First-principles data

With r²SCAN+rVV10 shifted to the HSE06 gap, we obtain for CsTl2IF2 (space group P21/m) a photon energy at which the direct absorption coefficient reaches 1 μm⁻¹ of 3.98 eV, a calculated optical absorption onset relative to Eg of 0.14 eV, a photon energy at which the direct absorption coefficient reaches 10 μm⁻¹ of 4.13 eV, an α_dir(589 nm) of 0.00 per μm and a maximum theoretical PV efficiency for a 0.5-micrometer-thick absorber (direct absorption only) of 0.0 %.